First-principles data

At the HSE03 level, Hf3Pd2Al3 [P-62m, #189] (using the Hf3Pd2In3 cell parameters) shows a calculated band gap of 0.00 eV. According to optB86b-vdW, wadeite-type K2Si4O9 has a calculated band gap of 4.83 eV. According to DFT-HSE06, MgY2S3 [P-3m1, #164] has a calculated band gap of 0.00 eV. At the r²SCAN+rVV10 level, C11H23Cl2NSi2Ti [P-1, #2] shows a calculated band gap of 2.41 eV. At the DFT-r2SCAN level, ScCu4 [I4/m, #87] shows a calculated band gap of 0.00 eV. According to DFT-HSE06, TlSc(SO4)2 [P-3m1] has a calculated band gap of 6.17 eV. At the DFT-HSE06 level, MgBe2Se3 [Cc, #9] shows a calculated band gap of 3.56 eV. At the DFT-r2SCAN level, KHBr2 [R-3m, #166] shows a calculated band gap of 5.24 eV.